Calculated properties

We ran r²SCAN+U on Ce1 O6 Pu1 Sr2 (P2_1/c) and found that its ΔEf is -3.44 eV/atom.

When O vacancy in MgGeTeO6 (P-31c) is calculated with r²SCAN with HSE06 band edges (remark: further charges may be stable), the emission FWHM at 300 K for electron capture in charge state +1 is 0.72 eV.

When O2 Pb1 V1 (R-3m) (uniaxially strained by -1% along [11-20]) is calculated with HSE06, the largest single-site spin moment (m_max) is 1.689 μB.

We ran r²SCAN on Mo5 W3 (Amm2) and found that its mean Bader charge on tungsten atoms is -0.12 e and its mean Bader charge on molybdenum atoms is 0.07 e.

We ran r²SCAN+rVV10 with HSE06 band edges on a film of P6_3/mmc MoS2 (0001) on F-43m AlAs (110) and found that its barrier height for holes going from MoS2 to AlAs is 0.0521 eV and its barrier height for electrons going from AlAs to MoS2 is -0.482 eV.

When Ag1 F1 Ra1 Te1 (P4/nmm) is calculated with r²SCAN+rVV10, the mean Bader charge on silver atoms is 0.12 e, the mean Bader charge on radium atoms is 1.60 e, the mean Bader charge on tellurium atoms is -0.84 e and the mean Bader charge on fluorine atoms is -0.88 e.

When a silicon-for-aluminum substitution in aluminum tantalate (Pbcn) (at the chemical potential limit most favorable to the defect) is calculated with r²SCAN with HSE06 band edges (remark: further charges may be stable), the energy of formation for net charge +1 with the electron chemical potential at the VBM is -3.26 eV and the energy of formation for net charge 0 with the electron chemical potential at the VBM is 1.21 eV.

We ran r²SCAN on Cr1 Ru1 Ta6 (I4/mmm) and found that its theoretical band gap is 0.00 eV.